With DFT (r2SCAN), we obtain for Al2 Au5 in C2/c, #15 a K$_{0}$ of 128 GPa.

With hybrid DFT (HSE06), we obtain for chalcostibite CuSbS$_{2}$ (under 4.5 GPa) an electron effective mass of 0.69 m_0.

With DFT (LDA), we obtain for Cu3CeBi2 in P-3m1 a volume of 19.8 Å³ per atom.

Calculations on Ca1 F6 Mn1 Sr1 in P312, #149 with r²SCAN+U yield a ΔE$_{hull}$ of 119 meV per atom and a calculated density of 3.51 g cm⁻³.

With r²SCAN with spin–orbit coupling, we obtain for hole transport in rock-salt CdS in Fm-3m, #225 (remark: The undoped crystal's own electrons and holes change the coefficient by 10 μV/K or more up to 10¹⁸ per cm³ at 600 K and up to 10¹⁹ at 900 K, and the second set's often at heavier doping and lower temperature too. Those values, of which some even have their sign reversed, hang on the gap, and on giving electrons and holes the same relaxation time. r2SCAN usually makes a gap too narrow. HSE06 gives these bands a gap of 1.23 eV) a thermopower at 300 K for a doping level of 1e+18 cm⁻³ of 749 μV K⁻¹, a thermopower at 300 K for a doping level of 1e+19 cm⁻³ of 551 μV K⁻¹, a thermopower at 300 K for a doping level of 1e+20 cm⁻³ of 352 μV K⁻¹ and a thermopower at 300 K for a doping level of 1e+21 cm⁻³ of 155 μV K⁻¹.

Calculations on Ga1 Rh2 Sn1 Sr1 in P4/nmm, #129 with DFT (r2SCAN) yield an imaginary dielectric function ε$_{2}$ (interband only) at 0.5 eV of 73, an imaginary dielectric function ε$_{2}$ (interband only) at 0.75 eV of 47, an imaginary dielectric function ε$_{2}$ (interband only) at 1 eV of 32, an imaginary dielectric function ε$_{2}$ (interband only) at 1.25 eV of 27, an imaginary dielectric function ε$_{2}$ (interband only) at 1.5 eV of 23 and an imaginary dielectric function ε$_{2}$ (interband only) at 2 eV of 16.

Calculations on the N1 O1 Zr3 (10-10) surface in R-3, #148 (terminated by half a layer of N1 O1 Zr3, with N1 O1 Zr3 beneath) with DFT (r2SCAN) yield a surface energy per unit area of 2.02 J/m².

Calculations on a configurationally random alloy of Bi$_{2}$S$_{1.875}$Se$_{1.125}$ in Pnma, #62 with r²SCAN+rVV10 yield a formation energy from the elements of -0.44 eV atom⁻¹.